crystal & symmetry & system & functional & remark & result \\
\hline
AlCuLaPt$_2$ & I$\bar{4}$m2 & - & r2SCAN & - & 11 component of the elastic stiffness tensor in Voigt notation 155 GPa; 12 component of the elastic stiffness tensor in Voigt notation 91.9 GPa; 13 component of the elastic stiffness tensor in Voigt notation 119 GPa; 33 component of the elastic stiffness tensor in Voigt notation 169 GPa; 44 component of the elastic stiffness tensor in Voigt notation 30.8 GPa; 66 component of the elastic stiffness tensor in Voigt notation 15.2 GPa \\
Cd4MgZn3S2Te6 & Cm & - & PET-OMat-S (machine-learned potential) & - & ΔH$_f$ -0.54 eV/atom \\
TaRuP & Pnma & - & r2SCAN & - & reflectance (λ = 450 nm) 55 %; reflectance (λ = 550 nm) 55 %; reflectance (λ = 633 nm) 57 %; reflectance (λ = 650 nm) 58 % \\
FeSbSe & P2$_1$/c & +2.4% equibiaxial strain in (001) & HSE06 & - & volume per atom 18.3 Å³/atom \\
Ba$_3$O$_4$Sn & Pmn2$_1$ & - & r2SCAN & - & max. electronic part of the linear EO coefficient r 0.51 pm/V \\
Nb$_6$SnTi$_2$ & C2/m & - & r2SCAN & - & bulk resistivity times mean free path along the axis where the product is largest 17.3 ×10⁻¹⁶ Ω m² \\
FeNiO$_5$P & Pnma & - & HSE06 & - & calculated E$_g$^dir 3.56 eV \\
O$_9$P$_2$Ti$_2$ & P$\bar{1}$ & point defect Ta$_\text{Ti}$, Wyckoff position 2i (0.28, 0.77, 0.15), at the chemical potential limit that most favours the defect & r²SCAN with HSE06 band edges & further charges may be stable & defect formation energy at mid-gap -0.81 eV \\
C$_6$H$_2$O$_2$Br$_4$ & P2$_1$/c & - & r²SCAN+rVV10 & - & average Bader volume per C atom 9.0 Å^3; average Bader volume per H atom 1.8 Å^3; average Bader volume per O atom 15.7 Å^3; average Bader volume per Br atom 33.2 Å^3 \\
CdSe(000$\bar{1}$)/CaSi interface & - & - & r2SCAN & - & interfacial energy per unit area (γ$_{int}$) -2.06 J/m² \\
CN$_4$Ta$_2$Ti$_3$ & P3m1 & - & MACE-MPA-0 (machine-learned potential) & - & minimum optical phonon frequency ω$_{min}$ at the Γ point (imaginary modes negative) 58.59 1/cm \\
NiAuSn2 & P-3m1 & - & r2SCAN & - & absorption cross section per particle volume (C$_{abs}$/V) for a small sphere immersed in water, 400 to 700 nm 13 μm²/μm³; absorption cross section per particle volume (C$_{abs}$/V) for a small sphere immersed in water, 700 to 1350 nm 4.1 μm²/μm³ \\
As$_2$BaOTi$_2$ & P4/mmm & (001) surface, top layer half a plane of Ba, then As & r2SCAN & - & E$_{vac}$ − E$_F$ 1.26 eV \\
YAuZn & Pnma & - & r2SCAN & - & absorption cross section per particle volume (C$_{abs}$/V) for a small sphere immersed in water, 400 to 700 nm 27 μm²/μm³; absorption cross section per particle volume (C$_{abs}$/V) for a small sphere immersed in water, 700 to 1350 nm 4.7 μm²/μm³ \\
Cu$_8$O$_{17}$Sr$_8$ & C2/m & - & r2SCAN & - & Cu–O nearest-neighbor distance 1.84 angstrom; Sr–O nearest-neighbor distance 2.54 angstrom \\
Sb$_2$TiZr$_6$ & P$\bar{6}$2m & - & r2SCAN & - & colour parameter L* 78; a* 5; yellowness (b*) 7; CIELAB chroma 9 \\
Al$_3$AsPSb & P3m1 & +0.8% equibiaxial strain in (11$\bar{2}$0) & MS2 & - & calculated band gap 0.78 eV \\
In32Te31SeS16 & Cm & - & HSEsol & - & ΔH$_f$ -0.47 eV/atom \\
Al$_2$BaO$_7$Sb$_2$ & R32 & point defect La$_\text{Ba}$ & r²SCAN with HSE06 band edges & further charges may be stable & unpaired-electron count n$_{unp}$ at a net charge of +1 0.00; unpaired-electron count n$_{unp}$ at a net charge of 0 1 \\
AgAlSe$_4$Zn$_2$ & I$\bar{4}$2m & point defect N$_\text{Se}$ & r²SCAN with HSE06 band edges & further charges may be stable & trap level E$_t$ − E$_v$ (0/-) 0.37 eV; trap depth E$_c$ − E$_t$ (0/-) 1.84 eV \\
WS2 on WSeTe & - & - & r²SCAN+rVV10 & - & areal binding energy 17.91 meV/Å²; interlayer spacing 3.717 angstrom; interfacial dipole 0.086 eV \\
C$_3$Hf$_2$OSn$_2$ & R$\bar{3}$m & at a pressure of 15 GPa & r2SCAN & - & N(E) within ~0.2 eV of E$_F$ 0.294 states/eV per atom; shear modulus (VRH average) 114.3 GPa; E$_{VRH}$ 296.9 GPa; second-order elastic constant C$_{11}$ 482.0 GPa; second-order elastic constant C$_{12}$ 148.1 GPa; second-order elastic constant C$_{13}$ 139.7 GPa \\
1L-HfSSe/1L-PtSTe & - & - & HSE06 with r²SCAN's spin-orbit shift & - & calculated band gap E$_g$ of PtSTe 1.23 eV; calculated band gap E$_g$ of HfSSe 1.41 eV \\
Au$_4$Se$_5$Te & I4/m & same cell size and shape as Ag$_4$TeSe$_5$ & HSE06 & - & N(E) within ~0.2 eV of E$_F$ 0.310 states/eV per atom \\